Simulation summary

Within DFT-HSE06, Cu on Zr's site in amorphous ZrO2 (mean over sites) (remark: this method failed its lab check; a learned potential made the glass) is found to have an effective correlation energy U_eff at q = -2 of 2.15 eV.
Nb on Al's site in amorphous HfAl2O5 (mean over sites) was studied in DFT-HSE06 (remark: this method failed its lab check; a learned potential made the glass), where its effective correlation energy U_eff at q = +1 equals 0.99 eV and its effective correlation energy U_eff at q = 0 equals 0.66 eV.